Simulation summary

Task: estimate the r2SCAN result for TcOCl2 in C2/m, no. 12.
Answer: mean spins with what they induce (Tc) 1.03 μB

Task: estimate the r2SCAN result for InYSr in I4/mmm, no. 139.
Answer: electrons per atom (filled shells, Y 4d) 2.0, band centre from the Fermi level (filled shells, Y 4d) -1.24 eV, electrons per atom (filled shells, In 5s) 1.4, band centre from the Fermi level (filled shells, In 5s) -5.44 eV, electrons per atom (filled shells, In 5p) 2.9 and band centre from the Fermi level (filled shells, In 5p) -1.30 eV

Task: estimate the r2SCAN result for Ba2Cr3As2O2 in I4/mmm.
Answer: percent change of axes for 1 percent of volume (a) 0.21 and percent change of axes for 1 percent of volume (c) 0.58

Task: estimate the r2SCAN result for CrZnN2 in I-42d, no. 122.
Answer: states at the Fermi level 0.10 per eV per atom

Q: What does r²SCAN + SOC give for ZnCuYAs2 in P3m1, no. 156 (remark: The undoped crystal's own electrons and holes change the coefficient by 10 μV/K or more up to 10¹⁸ per cm³ at 300 K, up to 10¹⁹ at 600 K and up to 10²⁰ at 900 K, and the second set's often at heavier doping and lower temperature too. Those values hang on the gap, and on giving electrons and holes the same relaxation time. r2SCAN usually makes a gap too narrow. HSE06 gives these bands a gap of 0.37 eV)?
A: The undoped Seebeck coefficient (300 K) is 33 μV/K, the undoped Seebeck coefficient (600 K) is 8 μV/K and the undoped Seebeck coefficient (900 K) is 5 μV/K.

Task: estimate the r²SCAN shifted to the HSE06 gap result for Ca3Mg2Cu2As4 in P-3m1.
Answer: calculated onset above band gap 0.58 eV, onset of direct absorption at 10 per μm 2.53 eV, direct absorption at 589 nm 7.2 per μm and efficiency of an ideal solar cell 0.5 μm thick by direct absorption 16.4 %

Q: What does r²SCAN+rVV10 give for melt-quenched amorphous (Ta2O5)0.68(Al2O3)0.32 (remark: a learned potential made the glass)?
A: The density is 6.60 g/cm³.

Task: estimate the r2SCAN result for PtBaH4 in Immm, no. 71.
Answer: rms displacement along one axis at 298 K (Ba) 0.120 Å, rms displacement along one axis at 298 K (Pt) 0.109 Å and rms displacement along one axis at 298 K (H) 0.187 Å

Task: estimate the HSE06 result for a vacant ruthenium site in RuPSe in P21/c, no. 14 (remark: further charges may be stable).
Answer: transition level above valence band (+1/0) 0.27 eV, transition level below conduction band (+1/0) 0.55 eV, transition level above valence band (0/-1) 0.55 eV, transition level below conduction band (0/-1) 0.26 eV, transition level above valence band (-1/-2) 0.62 eV and transition level below conduction band (-1/-2) 0.20 eV

Q: What does r2SCAN give for La3Te4 in I-43d?
A: The highest phonon energy is 16 meV.

Q: What does r²SCAN+rVV10 give for tetragonal BaTe2(101) deposited on tetragonal AlInAs2(100) [zincblende (110)]?
A: The work of separation is 0.76 J/m², the shortest distance across is 2.58 Å and the interface dipole is -0.61 eV.

Task: estimate the r²SCAN+rVV10 result for the NaTaCl6 bilayer.
Answer: work of separation 0.219 J/m², shear stiffness 15.0 GPa/nm and gap between the layers' outermost nuclei 0.130 Å

Q: What does r²SCAN + SOC give for Fe2LaB2 in I4/mmm, no. 139?
A: The magnetic anisotropy constant is 1.31 MJ/m³ and the magnetic anisotropy energy is 0.28 meV per magnetic atom.

Q: What does r2SCAN give for Zn2VTi3 in P4/mmm, no. 123?
A: The resistivity times mean free path along worst axis is 59.2 ×10⁻¹⁶ Ω m².

Q: What does r²SCAN and HSE06 give for Cr4InAgSe8 in F-43m, no. 216?
A: The strongest infrared line is 258 cm-1, the strongest infrared line's intensity is 1704 km/mol, the total infrared intensity is 2112 km/mol and the highest polar longitudinal frequency is 285 cm-1.

Task: estimate the r2SCAN result for Ti4C2SbTe in P-6m2.
Answer: phonon-limited resistivity at 300 K 34.0 μΩ cm

Q: What does r2SCAN give for Bi2Sr2O2S3 in C2/m, no. 12 (300 K)?
A: The lattice thermal conductivity (a) is 1.2 W/(m K), the lattice thermal conductivity (b) is 2.8 W/(m K) and the lattice thermal conductivity (c) is 0.96 W/(m K).

Q: What does r²SCAN+rVV10 give for C17H13IN2O2Pd in P-1?
A: The volume is 10.9 Å³ per atom.

Q: What does r2SCAN give for Ta21Se4S3 in C2/m, no. 12?
A: The magnetic moment is 0.00 μB per atom.

Q: What does r2SCAN give for SnRh4Ca2Sb3 in P-4m2, no. 115?
A: The colour CIELAB (L*) is 76, the colour CIELAB (a*) is 2, the colour CIELAB (b*) is 12 and the colour CIELAB (C*) is 12.

Q: What does r²SCAN+rVV10 give for ordered PbI1.5Br0.5 in P63mc, no. 186?
A: The calculated band gap is 2.57 eV.

Task: estimate the r2SCAN result for A15 IrMo3.
Answer: density 13.00 g/cm³, energy above competing phases 72 meV/atom, cohesive energy 6.08 eV/atom and states at Fermi level 1.09 per eV per atom

Task: estimate the r2SCAN result for Rh8GeSb2 in Immm.
Answer: reflectance (450 nm) 64 %, reflectance (550 nm) 66 %, reflectance (633 nm) 68 % and reflectance (650 nm) 68 %

Task: estimate the r²SCAN+SOC result for AlGaY3Sb5 in R3m, no. 160.
Answer: hole mass (harmonic mean over directions) 0.125 m_e